First-principles data

DFT (r2SCAN) gives MgLaNS (R3m) a computed smallest direct gap of 2.922 eV.
DFT (r2SCAN) gives tetragonal WSi2 (I4/mmm, tetragonal) a spin polarisation of the current, negative for the minority spin of 0.00 %, a lowest plasma frequency of any direction of 2.62 eV, a highest plasma frequency of any direction of 2.95 eV, a resistivity times mean free path of 51.5 10⁻¹⁶ Ω m², a resistivity times mean free path, along the best axis of 45.4 10⁻¹⁶ Ω m² and a resistivity times mean free path, along the worst axis of 55.3 10⁻¹⁶ Ω m².
r2SCAN+DMFT at 600 K with a fixed double counting predicts that orthorhombic Fe5Co (Cmmm, orthorhombic) has a magnetic ions' share of the states at the poorer edge of the gap by DMFT, taken as 0 if there is no gap or a wide band sets it of 0.00 % and a mean lasting moment of the Fe atoms by DMFT of 1.86 μB.
r2SCAN+rVV10 gives rhombohedral PaHSe2 (R3m, rhombohedral) a shear modulus of 23.5 GPa, a Young's modulus of 59.4 GPa, a Poisson ratio of 0.27, a density of 7.50 g/cm³, a hydrostatic bulk modulus of 31.0 GPa and a universal anisotropy index of 8.9.
r2SCAN with spin–orbit coupling gives orthorhombic Zr3N4 a undoped Seebeck coefficient with scattering by density of states (900 K) of 504 μV/K.
hybrid DFT (HSE06) predicts that the (010) surface of orthorhombic SrZrO3 (Cmcm, orthorhombic) (outermost layer O, subsurface Zr2O2, from the bulk band edges) has a surface electron affinity of 1.41 eV.
DFT (r2SCAN) gives monoclinic Ba3In2P4 (C2/c, monoclinic) a volume of 30.4 Å³/atom.
hybrid DFT (HSE06) predicts that SrSeO4 (I41/amd) has a computed least direct gap of 5.86 eV and a computed band gap with spin-orbit coupling of 5.86 eV.
DFT (r2SCAN) predicts that orthorhombic Al3InSb2Bi2 (Fmm2, orthorhombic) has an electron effective mass of 0.03 m_e.
r2SCAN shifted to the HSE06 gap predicts that triclinic Ag2CuAsO4 (P1, triclinic) has a computed onset above band gap of 0.60 eV, an onset of direct absorption at 10 per μm of 1.85 eV, a direct absorption at 589 nm of 15 per μm and an efficiency of an ideal solar cell 0.5 μm thick by direct absorption of 16.3 %.
DFT (PBEsol) predicts that orthorhombic NaTlO (Pmmn, orthorhombic) has a volume of 19.5 Å³/atom.
DFT (r2SCAN) gives orthorhombic Tb2Pt7In16 (Cmmm, orthorhombic) a resistivity times mean free path along worst axis of 38.5 ×10⁻¹⁶ Ω m².